N$_{4}$Th$_{3}$ (R$\bar{3}$m) / r2SCAN+rVV10 / unit cell volume (hexagonal axes, 21 atoms) 353.4 Å³ / volume per atom 16.83 Å³
In5P2AsSb2 (Cm) / PET-OMat-S (machine-learned potential) / unit cell volume 617.1 Å³ / number of atoms in the cell 20
CrF$_{4}$Tl (P4/mmm) / r2SCAN / unit cell volume (Z = 1) 92.94 Å³
La2PbTe (P4/mmm) / r2SCAN+rVV10 / volume of the conventional unit cell 139.8 Å³ / number of atoms in the cell 4
sodalite-type SeZn / r2SCAN+rVV10 / unit cell volume 336.6 Å³ / number of formula units Z 6 / volume per atom 28.05 Å³
MoNiSi$_{3}$Zr (Amm2) / r2SCAN / volume of the unit cell 179.6 Å³ / number of atoms in the cell 12
AgAuCa$_{6}$ (I4/mmm) / r2SCAN+D3(BJ)-ATM / cell volume V 517.7 Å³ / number of formula units Z 2
H$_{7}$NaO$_{16}$S$_{4}$ (P1) / r2SCAN+rVV10 / unit-cell volume 302.1 Å³ / number of atoms in the cell 28
AuBr$_{3}$Cs$_{3}$Rb (Amm2) / r2SCAN+D4 / cell volume (16 atoms) 742.7 Å³
Co6PdGe4 (P3m1) / HSE12 (remark: doubtful) / unit-cell volume (11 atoms) 152.5 Å³ / volume per atom 13.86 Å³
FeMn$_{3}$ (P6$_{3}$/mmc) / MEAM (force field) / volume of the conventional unit cell 97.93 Å³ / number of formula units Z 2
Cu$_{4}$ScSn (F$\bar{4}$3m) / r2SCAN / unit cell volume (Z = 4) 349.0 Å³
KCl2 (I4/mmm) / mBEEF / unit cell volume 409.5 Å³ / number of formula units Z 4 / volume per atom 34.13 Å³
Rb3AcBr6 (P21/c) / r2SCAN+rVV10 / unit-cell volume (Z = 2) 815.4 Å³ / volume per atom 40.77 Å³
Cd$_{2}$MgSe$_{2}$Te (P3m1) / PBEsol / conventional cell volume 176.6 Å³ / number of atoms in the cell 6 / volume per atom 29.43 Å³
BaLaNO (Pca2$_{1}$) / PBEsol / unit cell volume (16 atoms) 367.0 Å³
AuSnSb (P4222) / r2SCAN / cell volume V (12 atoms) 311.7 Å³
ScCu2Ga2 (P4/nmm) / r2SCAN / unit cell volume (10 atoms) 156.3 Å³
Au$_{2}$Ba$_{2}$Sn (Immm) / PBEsol / cell volume (10 atoms) 290.9 Å³
MgGaAl (Pnma) / r2SCAN / unit cell volume (12 atoms) 218.5 Å³
Zn24S23 (Pm) / LDA / unit cell volume (47 atoms) 869.5 Å³
NaLi3F4 (Pm-3m) / PET-OMat-S+D3(BJ) (machine-learned potential) / unit-cell volume 74.91 Å³ / number of formula units Z 1
Cu$_{4}$InNi (P6/mmm) / PET-OMat-S (machine-learned potential) / volume of the unit cell (6 atoms) 79.80 Å³
AgSb$_{2}$Te$_{4}$ (P3m1) / rev-vdW-DF2 / volume of the unit cell (7 atoms) 220.1 Å³ / volume per atom 31.44 Å³